DFT results

Li2TaO3 [Immm] by r²SCAN => energy above the hull (EAH) 100 meV per atom, atomisation energy per atom 5.84 eV/atom, electronic density of states at the Fermi level N(E$_{F}$) 0.18 per eV per atom, γ$_{band}$ 2.58 mJ/(mol K²), density ρ 7.38 g/cm^3, formation energy E$_{f}$ calculated with spin–orbit coupling (SOC) -2.567 eV/atom
Au$_{6}$ZnGa$_{2}$ [C2/m, No. 12] by r²SCAN => energy above the hull (EAH) 58 meV per atom, atomisation energy per atom 3.19 eV/atom, electronic density of states at the Fermi level N(E$_{F}$) 0.27 per eV per atom, γ$_{band}$ 5.85 mJ/(mol K²), density ρ 14.42 g/cm^3, formation energy E$_{f}$ calculated with spin–orbit coupling (SOC) -0.114 eV/atom
Pd$_{6}$AuGa$_{2}$ [Fmmm, No. 69] by r²SCAN => energy above the hull (EAH) 57 meV per atom, atomisation energy per atom 4.16 eV/atom, electronic density of states at the Fermi level N(E$_{F}$) 0.35 per eV per atom, γ$_{band}$ 7.38 mJ/(mol K²), density ρ 11.96 g/cm^3, formation energy E$_{f}$ calculated with spin–orbit coupling (SOC) -0.412 eV/atom
Li$_{2}$RhPtCd$_{2}$In$_{2}$ [P$\bar{4}$m2, No. 115] by r²SCAN => energy above the hull (EAH) 2 meV per atom, atomisation energy per atom 3.14 eV/atom, electronic density of states at the Fermi level N(E$_{F}$) 0.33 per eV per atom, γ$_{band}$ 6.24 mJ/(mol K²), density ρ 9.37 g/cm^3, formation energy E$_{f}$ calculated with spin–orbit coupling (SOC) -0.475 eV/atom
Hf6Rh7Al16 [Fm-3m] by r²SCAN => energy above the hull (EAH) 0.0 meV per atom, atomisation energy per atom 5.47 eV/atom, electronic density of states at the Fermi level N(E$_{F}$) 0.55 per eV per atom, γ$_{band}$ 37.4 mJ/(mol K²), density ρ 8.10 g/cm^3, formation energy E$_{f}$ calculated with spin–orbit coupling (SOC) -0.861 eV/atom
Pd$_{12}$Pt$_{3}$Zn [P4/mmm, No. 123] by r²SCAN => energy above the hull (EAH) 13 meV per atom, atomisation energy per atom 4.33 eV/atom, electronic density of states at the Fermi level N(E$_{F}$) 1.45 per eV per atom, γ$_{band}$ 54.7 mJ/(mol K²), density ρ 13.45 g/cm^3, formation energy E$_{f}$ calculated with spin–orbit coupling (SOC) -0.106 eV/atom
MgCuP [P$\bar{6}$2m, No. 189] by r²SCAN => energy above the hull (EAH) 9 meV per atom, atomisation energy per atom 3.50 eV/atom, electronic density of states at the Fermi level N(E$_{F}$) 0.006 per eV per atom, γ$_{band}$ 0.045 mJ/(mol K²), density ρ 4.51 g/cm^3
Ca$_{2}$In$_{4}$Bi$_{3}$ [C2/m, No. 12] by r2SCAN+rVV10 => energy above the hull (EAH) 100 meV per atom, atomisation energy per atom 2.87 eV/atom, electronic density of states at the Fermi level N(E$_{F}$) 0.49 per eV per atom, γ$_{band}$ 10.35 mJ/(mol K²), density ρ 7.60 g/cm^3, formation energy E$_{f}$ calculated with spin–orbit coupling (SOC) -0.361 eV/atom